| Crystal | Space group | System | Functional | Remark | Result |
|---|---|---|---|---|---|
| CrRh6Au | P4/mmm | - | r²SCAN | - | cell volume per atom 14.0 Å^3/atom |
| B3Al5As3P5 | No. 160 | - | PBEsol | - | cell volume per atom 17.8 Å^3/atom |
| TlAgTiTe3 | No. 11 | - | r2SCAN+rVV10 | - | centre of gravity of the occupied Ti 3d states with respect to the top of the valence band -2.36 eV; tellurium 5s occupation number per atom 1.8; centre of gravity of the occupied Te 5s states with respect to the top of the valence band -11.44 eV; tellurium 5p occupation number per atom 4.5; centre of gravity of the occupied Te 5p states with respect to the top of the valence band -2.88 eV |
| WCoNiSi3 | No. 25 | - | PET-OMat-S (machine-learned potential) | - | cell volume per atom 13.8 Å^3/atom |
| Nb2PdTe6 | C2/m | - | r2SCAN+rVV10 | - | net magnetic moment μ 0.00 μ_B/atom |
| InGeTe | R-3m | sheet, 2 layers | optB86b-vdW | doubtful | electron work function 5.01 eV |
| Y2ScNiCu2Al3 | Amm2 | - | r²SCAN | - | real relative permittivity (n² − k²) at 633 nm -0.31; imaginary part of the relative permittivity at 633 nm 20 |
| MnAsO4 | No. 14 | - | r2SCAN+U | - | As–O nearest-neighbor distance 1.68 Å; Mn–O nearest-neighbor distance 1.87 Å |
| Cu2AlF6 | No. 58 | - | r2SCAN+U | - | magnitude of C_Q(Al) 1.64 MHz; highest nuclear quadrupole resonance frequency of aluminum 0.490 MHz |
| Zr4Co3Ni | No. 25 | - | r²SCAN | - | normalized volume derivative of the magnetic moment, (V/M)(dM/dV) 4.16; bulk modulus −V(∂P/∂V) 129 GPa |
| MnCoZn4 | Immm | - | PBEsol+DMFT | - | largest screened d-shell local moment in the paramagnetic phase 3.174 Bohr magnetons; largest instantaneous d-shell moment m_inst 3.354 Bohr magnetons |
| Ba7Pt5 | No. 12 | - | r²SCAN | - | elastic constant C46 1.0 GPa |
| Hg3CdS4 | I-42m | - | the study of doping limits (r2SCAN, against HSE06's band edges) | - | n-type doping limit below the CBM -0.86 eV; p-type Fermi-level pinning energy above the valence-band maximum 0.28 eV; larger of the n-type and p-type doping limits 0.28 eV |
| Y2CoP | No. 11 | - | r²SCAN | - | ⟨V_Bader⟩(Y) 16.5 Å3; ⟨V_Bader⟩(Co) 23.4 Å3; ⟨V_Bader⟩(P) 25.9 Å3 |
| Fe8NiPd3 | No. 123 | - | r²SCAN | - | site magnetic moment (max.) 3.09 Bohr magnetons; μ_0M_s 1.91 T; magnitude of the spin polarization at the Fermi level 70 %; energy of the lowest non-ferromagnetic order relative to the ferromagnetic state 9 meV per magnetic atom |
| ScCu9Sn2 | No. 166 | - | r²SCAN | - | cell volume per atom 14.2 Å^3/atom |
| PbGe | No. 8 | under an applied pressure of 3 GPa | r²SCAN | - | DOS near E_F (about ±0.2 eV) 0.170 states/eV per atom |
| Na2Te2O5 | No. 15 | O(i) defect | DD-RSH-CAM | further charges may be stable | (0/-2) thermodynamic transition level above the valence band edge 3.63 eV; (0/-2) thermodynamic transition level below the conduction band edge 1.77 eV |
| Y2WO6 | No. 19 | 600 K | r²SCAN | - | 50% thermal conductivity accumulation frequency at 100 nm grain size 55 cm^-1; 90% thermal conductivity accumulation frequency at 100 nm grain size 157 cm^-1 |
| MgScRhPd | - | (110)-oriented slab, film thickness ~11 Å | r²SCAN | - | electron work function 4.04 eV |
| BaPtAs | No. 198 | - | r2SCAN+rVV10 | - | C_abs/V of a small sphere in water (400–700 nm) 14 μm²/μm³; C_abs/V of a small sphere in water (700–1350 nm) 8.1 μm²/μm³ |
| SrCCl | No. 12 | - | r²SCAN | - | valence-band separation E_v1 − E_v2 0.65 eV |
| TaNi | No. 129 | - | PBEsol+DMFT | - | largest screened d-shell local moment in the paramagnetic phase 0.054 Bohr magnetons; largest instantaneous d-shell moment m_inst 1.041 Bohr magnetons; quasiparticle mass renormalization 1.107 |
| KGeF2Cl | P21/m | - | vdW-DF2 | - | calculated electronic band gap 3.85 eV |